Q: What does HSE06 hybrid DFT give for rhombohedral Li₂Cd₂PSb (R3m, rhombohedral)?
A: The cell volume V (hexagonal axes) is 391.9 Å³ and the number of formula units Z is 3.